Computed values

Calculations on the rock-salt lead polonide(1 1 1) surface (top layer half a plane of Pb, then Po) with r²SCAN+rVV10 yield a surface energy of 0.43 J/m².
Calculations on a neutral Fe monovacancy (V_Fe) in iron monogermanide [C2/m] (2c position, (x, y, z) = (0, 0, 0.5), iron-rich environment) with r2SCAN meta-GGA yield a unrelaxed formation energy of 0.65 eV and a change of net moment of -2 μB.
Calculations on Ni5Zn6 [Immm] with r2SCAN meta-GGA yield a states at the Fermi level per eV per atom of its element (Ni 3d) of 0.58 and a states at the Fermi level per eV per atom of its element (Zn 3d) of 0.010.
With r²SCAN+DMFT at 600 K with a fixed double counting, we obtain for HoFe5Al7 [Imm2] (remark: 4f levels left out) a magnetic ions' share of the states at the poorer edge of the gap by DMFT, taken as 0 if there is no gap or a wide band sets it of 0.00 %.
Calculations on a N-on-O substitution (N_O) in DyMoO4Cl [C2/m] (Wyckoff site 8j, x = 0.2, y = 0.31, z = 0.15, optimal growth conditions for forming the defect) with r²SCAN with HSE06 band edges yield a formation energy with Fermi level at valence band top (charge +1) of 1.82 eV, a formation energy with Fermi level at valence band top (charge 0) of 3.11 eV and a formation energy with Fermi level at valence band top (charge -1) of 4.65 eV.
Calculations on a Fe-on-Hf substitution (Fe_Hf) in amorphous hafnium-silicon-oxygen (16.7 at.% Hf, 16.7 at.% Si and 66.7 at.% O) (mean of the individual site values) with HSE06 hybrid DFT (remark: this method missed its lab check; a learned potential made the glass; only 2 of 6 sites gave a value) yield a vertical level above valence band (charge -2 to -3) of 6.89 eV and a vertical level below conduction band (charge -2 to -3) of -0.94 eV.
Calculations on K2AuBi [Cmcm] with r²SCAN+rVV10 with the gap of HSE06, with independent particles yield a highest principal long-wave refractive index of 3.26 and an energy of the single oscillator that stands for its dispersion of 2.9 eV.
With r²SCAN+rVV10, we obtain for silver zinc iodide [Pmn21] an electron mass (along c) of 0.23 m_e, an electron mass (along a) of 0.27 m_e and an electron mass (along b) of 0.29 m_e.
With r2SCAN meta-GGA, we obtain for BaSr3Cu [Pm-3m] a bulk modulus of 16 GPa.
With r²SCAN+rVV10 with HSE06 band edges, we obtain for Cd vacancy in Cu2CdGeTe4 [I-42m] (remark: further charges may be stable) a transition level above valence band (0/-1) of 0.04 eV, a transition level below conduction band (0/-1) of 0.65 eV, a transition level above valence band (-1/-2) of 0.15 eV and a transition level below conduction band (-1/-2) of 0.53 eV.
Calculations on Mn2RuGe [F-43m] with r2SCAN meta-GGA yield an energy of formation of -0.22 eV per atom.
In the lab, MnPd2Ga (Fm-3m) shows a formation enthalpy of -218 kJ/mol (L21). Calculations on MnPd2Ga [Fm-3m] with DFT (PBEsol) yield an energy of formation of -0.43 eV per atom.
With r2SCAN meta-GGA, we obtain for Zn2InTeO6 [C2/c] a nearest neighbours (Zn–O) of 1.94 Å, a nearest neighbours (Te–O) of 1.95 Å and a nearest neighbours (In–O) of 2.15 Å.
With MACE-MPA-0 (machine-learned potential), we obtain for Ti6Pb2O [P-3m1] a shear modulus (Hill average) of 45.49 GPa, a Young's modulus (Hill average) of 121.4 GPa, an elastic constant C11 of 185.8 GPa, an elastic constant C12 of 98.78 GPa, an elastic constant C13 of 81.83 GPa and an elastic constant C33 of 205.1 GPa.
With r2SCAN meta-GGA, we obtain for ScPd8Ga2 [C2/m] a plasma frequency of 4.06 eV, a rms Fermi velocity of 4.99 ×10⁵ m/s, a resistivity times mean free path of 16.3 ×10⁻¹⁶ Ω m², a lowest plasma frequency of 3.57 eV, a highest plasma frequency of 4.40 eV and a resistivity times mean free path along best axis of 14.8 ×10⁻¹⁶ Ω m².
Calculations on brown phase BaNd2CuO5 with r²SCAN+U yield a quadrupole coupling size (Cu) of 6.64 MHz and a highest NQR line (Cu) of 3.68 MHz.